Within r²SCAN, BiIrS (space group P21/c) is found to have a volume of 20 Å³/atom.